U2Co2Al (space group P4/mbm)
functional: r²SCAN
shear modulus G: 33.3 GPa
Young's modulus: 90.6 GPa
Poisson ratio: 0.36
volumetric mass density: 12 g/cm3
bulk modulus: 107 GPa
Ranganathan–Ostoja-Starzewski anisotropy index: 1.6
experiment: density 11.85 g/cm³ (U3Si2 type, X-ray density)

Si2GeSSe5 (space group P3m1)
functional: HSE12
computed minimum direct band gap: 1.624 eV